First-principles data

Within r2SCAN+rVV10, 2L-HgCdAsBr (remark: this method failed a lab check: normal stiffness) is found to have a normal stiffness of 33.2 GPa/nm.
Within DFT-r2SCAN, hexagonal Hf2GeN [P6_3/mmc, No. 194] is found to have a λ at the reflectance dip of 560 nm and a R at the reflectance dip of 53 %.
hexagonal Cr4ZnGaC2 [P-6m2, No. 187] was studied in DFT-r2SCAN, where its C11 equals 260 GPa, its C12 equals 86.9 GPa, its C13 equals 66.5 GPa, its C33 equals 257 GPa and its C44 equals 81.3 GPa.
Ca3ZnGa3Ge2 [P-62m] was studied in DFT-r2SCAN, where its interband part of Im ε(ω) at a photon energy of 3 eV equals 15 and its interband part of Im ε(ω) at a photon energy of 5 eV equals 5.0.
monoclinic Y4RuGa [C2/c, No. 15] was studied in DFT-r2SCAN, where its free-carrier plasma frequency equals 2.07 eV, its root-mean-square Fermi velocity equals 2.31 ×10⁵ m/s, its ρ_0λ product equals 28.3 ×10⁻¹⁶ Ω m², its plasma frequency along the direction where it is lowest equals 1.72 eV, its highest plasma frequency ω_p in any direction equals 2.35 eV and its electrical resistivity times electron mean free path (ρ·λ) for transport along the best axis equals 22.9 ×10⁻¹⁶ Ω m².
Within B3LYP, Sn12Ge11TeO48 [P-1] is found to have a computed fundamental gap including spin–orbit effects of 1.96 eV, a ρ of 6.47 g/cc and an energy relative to competing phases of 104 meV per atom.
hexagonal barium nickel trioxide [P6_3mc, No. 186] (+2.4% [1-100] uniaxial strain, lateral dimensions fixed) was studied in DFT-r2SCAN (remark: doubtful), where its strain energy E_s equals 3.822 meV per atom and its uniaxial tensile stress (negative in compression) equals 3.728 GPa.
Within r2SCAN+rVV10, amorphous Si71Ba29 oxide (remark: a learned potential made the glass) is found to have a k_min(300 K) in the Cahill-Pohl model of 0.78 W/m-K, a Cahill–Pohl κ_min in the high-temperature limit of 0.85 W/m-K, a longitudinal elastic wave speed of 4.51 km/s and a v_T of 2.47 km/s.